Formula; Space group; Method; Remark; Elongation of the equilibrium shape; Flatness of the equilibrium shape; Share of the equilibrium shape on its main form of face [%]; Mean surface energy of the equilibrium shape [J/m²]; Formation energy of a 5 nm particle [eV per atom]; Sphericity of the equilibrium shape
Cs2Mn3S4; Ibam; r2SCAN+rVV10; -; 1.04; 1.412; 52; 0.53; -1.231; 0.92
Ba5Si8O21; C2/c; r2SCAN; with most of the surface rearranged; 1.005; 1.25; 30; 0.96; -3.065; 0.89